1. MnSi4Sn2V2 (No. 5): DFT-r2SCAN (remark: another spin order may be lower) magnetic moment 1.10 μB/formula unit
2. MoVTe2Se2 (P3m1): rev-vdW-DF2 (remark: another spin order may be lower) magnetic moment 0.81 μB/formula unit
3. CrBrCl (P4/nmm): DFT-PBE (remark: another spin order may be lower) magnetic moment 4.00 μB/formula unit
4. FeSi2W (No. 187): DFT-r2SCAN net magnetic moment 1.79 μB per formula unit
5. K4O25W6Zn5 (No. 146): DFT-r2SCAN magnetic moment 0.00 μB per formula unit
6. V3CdN (Pm-3m): DFT-r2SCAN (remark: another spin order may be lower) net moment 3.84 μB/formula unit
7. CdSe2Zn (No. 115): DFT-HSE06 total magnetic moment per formula unit 0.00 μB
8. Ca3MnSc3Se8 (No. 166): DFT-r2SCAN magnetic moment 0.00 μB per formula unit